Calculated properties

At the PET-OMAD-S (machine-learned potential) level, LuHgSn (space group F-43m) shows an average volume per atom of 26 Å3/atom.